{"compound": "CrB-type zirconium monosilicide", "system": "single phosphorus impurity atom", "method": "DFT-r2SCAN", "remark": "it replaces Si", "dissolution energy at saturation [eV]": 0.92, "volume change ΔV [Å³ per solute atom]": -2.5}
{"compound": "tetragonal Ir₃Si", "space_group": "I4/mcm", "system": "single strontium impurity atom", "method": "DFT-r2SCAN", "remark": "it replaces Ir", "dissolution energy at saturation [eV]": 4.69, "volume change ΔV [Å³ per solute atom]": 13.8}
{"compound": "FeB-type TiSi", "space_group": "Pnma", "system": "dilute Bi solute", "method": "DFT-r2SCAN", "remark": "it replaces Si", "dissolution energy at saturation [eV]": 2.84, "volume change ΔV [Å³ per solute atom]": 14.5}
{"compound": "trigonal tantalum heminitride (Ta₂N)", "space_group": "P3̄1m", "system": "dilute yttrium at the tantalum position", "method": "DFT-r2SCAN", "dissolution energy at saturation [eV]": 1.38, "volume change ΔV [Å³ per solute atom]": 6.6}
{"compound": "monoclinic Pd₇Se₂", "space_group": "P2₁/c", "system": "single copper impurity atom", "method": "DFT-r2SCAN", "remark": "it replaces Pd", "dissolution energy at saturation [eV]": 0.44, "volume change ΔV [Å³ per solute atom]": -2.1}
{"compound": "orthorhombic Ru₂Si", "space_group": "Pnma", "system": "single arsenic impurity atom", "method": "DFT-r2SCAN", "remark": "it replaces Si", "dissolution energy at saturation [eV]": 0.33, "volume change ΔV [Å³ per solute atom]": 2.5}
{"compound": "cubic Sr₁₁In₇", "space_group": "Fm3̄m", "system": "single antimony impurity atom", "method": "DFT-r2SCAN", "remark": "it replaces In", "dissolution energy at saturation [eV]": 0.13, "volume change ΔV [Å³ per solute atom]": -13.5}
{"compound": "Cu3Au-type Mn₃Ge", "system": "dilute carbon at the germanium position", "method": "DFT-r2SCAN", "dissolution energy at saturation [eV]": 2.96, "volume change ΔV [Å³ per solute atom]": -2.5, "impurity magnetic moment [μB]": 0.3}
{"compound": "tetragonal Fe2B", "space_group": "I4/mcm", "system": "dilute W solute", "method": "DFT-r2SCAN", "remark": "it replaces Fe", "dissolution energy at saturation [eV]": 1.17, "volume change ΔV [Å³ per solute atom]": 4.8}
{"compound": "alpha-tungsten monoboride", "space_group": "I4₁/amd", "system": "dilute lanthanum at the tungsten position", "method": "DFT-r2SCAN", "dissolution energy at saturation [eV]": 5.51, "volume change ΔV [Å³ per solute atom]": 13.2}
{"compound": "hexagonal Co₂Ta₉S₆", "space_group": "P6̄2m", "system": "single silicon impurity atom", "method": "DFT-r2SCAN", "remark": "it replaces Co", "dissolution energy at saturation [eV]": 0.17, "volume change ΔV [Å³ per solute atom]": 0.9}
{"compound": "monoclinic NiPdSi₂", "space_group": "P2₁/m", "system": "single antimony impurity atom", "method": "DFT-r2SCAN", "remark": "it replaces Si", "dissolution energy at saturation [eV]": 0.98, "volume change ΔV [Å³ per solute atom]": 11.0}
{"compound": "anti-CdI2-type ditantalum carbide", "system": "single tungsten impurity atom", "method": "DFT-r2SCAN", "remark": "it replaces Ta", "dissolution energy at saturation [eV]": 0.36, "volume change ΔV [Å³ per solute atom]": -2.6}
{"compound": "tetragonal TiTaN₂", "space_group": "P4/mmm", "system": "single copper impurity atom", "method": "DFT-r2SCAN", "remark": "it replaces Ta", "dissolution energy at saturation [eV]": 0.32, "volume change ΔV [Å³ per solute atom]": -1.3}
{"compound": "AlB2-type tantalum diboride", "space_group": "P6/mmm", "system": "dilute vanadium at the tantalum position", "method": "DFT-r2SCAN", "dissolution energy at saturation [eV]": -0.20, "volume change ΔV [Å³ per solute atom]": -2.6, "impurity magnetic moment [μB]": 1.2}
{"compound": "PtTe2", "space_group": "P-3m1", "system": "dilute Cu solute", "method": "r2SCAN+rVV10", "remark": "it replaces Pt", "dissolution energy at saturation [eV]": 0.06, "volume change ΔV [Å³ per solute atom]": -1.8}
{"compound": "tetragonal Mg₂CoIr₅B₂", "space_group": "P4/mbm", "system": "single germanium impurity atom", "method": "DFT-r2SCAN", "remark": "it replaces Co", "dissolution energy at saturation [eV]": -0.07, "volume change ΔV [Å³ per solute atom]": 0.3}
{"compound": "Mo2C", "space_group": "Pbcn", "system": "dilute Ti solute on Mo's site", "method": "DFT-r2SCAN", "dissolution energy at saturation [eV]": 0.26, "volume change ΔV [Å³ per solute atom]": 0.0}
{"compound": "luberoite (Pt₅Se₄)", "system": "single aluminum impurity atom", "method": "DFT-r2SCAN", "remark": "it replaces Pt", "dissolution energy at saturation [eV]": 1.24, "volume change ΔV [Å³ per solute atom]": 1.2}
{"compound": "cubic niobium(III) nitride (NbN)", "space_group": "Fm3̄m", "system": "single platinum impurity atom", "method": "DFT-r2SCAN", "remark": "it replaces N", "dissolution energy at saturation [eV]": 3.48, "volume change ΔV [Å³ per solute atom]": 15.9}
{"compound": "orthorhombic GdRu₂SiC", "space_group": "Cmcm", "system": "single nickel impurity atom", "method": "DFT-r2SCAN", "remark": "it replaces Ru", "dissolution energy at saturation [eV]": 0.02, "volume change ΔV [Å³ per solute atom]": -3.6}
{"compound": "Co3Ru", "space_group": "P-6m2", "system": "dilute Cu solute", "method": "DFT-r2SCAN", "remark": "it replaces Ru", "dissolution energy at saturation [eV]": -0.12, "volume change ΔV [Å³ per solute atom]": -2.3}
{"compound": "TaW", "space_group": "Pm-3m", "system": "dilute Ga solute", "method": "DFT-r2SCAN", "remark": "it replaces W", "dissolution energy at saturation [eV]": 0.53, "volume change ΔV [Å³ per solute atom]": -0.1}
{"compound": "orthorhombic molybdenum digermanide", "system": "single phosphorus impurity atom", "method": "DFT-r2SCAN", "remark": "it replaces Ge", "dissolution energy at saturation [eV]": 0.46, "volume change ΔV [Å³ per solute atom]": -3.4}
{"compound": "rhombohedral ScB₉N", "space_group": "R3̄m", "system": "single aluminum impurity atom", "method": "DFT-r2SCAN", "remark": "it replaces Sc", "dissolution energy at saturation [eV]": 1.05, "volume change ΔV [Å³ per solute atom]": -1.2}
{"compound": "tetragonal Ca₅Zn₃", "space_group": "I4/mcm", "system": "single silicon impurity atom", "method": "DFT-r2SCAN", "remark": "it replaces Zn", "dissolution energy at saturation [eV]": 0.24, "volume change ΔV [Å³ per solute atom]": -11.4}
{"compound": "D8m pentatungsten trisilicide", "system": "single selenium impurity atom", "method": "DFT-r2SCAN", "remark": "it replaces Si", "dissolution energy at saturation [eV]": 3.60, "volume change ΔV [Å³ per solute atom]": 2.6}